Simulation summary

## WAl5 (space group #182)
DFT-PBEsol results
unit cell volume (Z = 2): 181.4 Å³

## NbAl (space group #65)
PET-OMAD-S (machine-learned potential) results
unit cell volume (Z = 2): 65.71 Å³
volume per atom: 16.43 Å³

## La6AsPSe4 (space group #12)
DFT (r2SCAN) results
unit cell volume: 686.5 Å³
number of formula units Z: 2

## ordered FeSe1.5S0.5 (space group #4)
r2SCAN+rVV10 results
unit cell volume (12 atoms): 181.6 Å³

## BaZnAlSi2 (space group #119)
DFT (r2SCAN) results
unit cell volume: 209.4 Å³
number of atoms in the cell: 10
volume per atom: 20.94 Å³

## C12H14N2O6S (space group #15)
r2SCAN+rVV10 results
unit cell volume (140 atoms): 1306 Å³
volume per atom: 9.330 Å³

## chalcopyrite silver aluminium diselenide
RPBE results
unit cell volume (16 atoms): 420.3 Å³

## Ni2PCl (space group #115)
SevenNet-0 (machine-learned potential) results
remark: doubtful: it relaxed to a cell whose proportions differ from the given one's by over 8%
unit cell volume: 64.70 Å³
number of formula units Z: 1
volume per atom: 16.17 Å³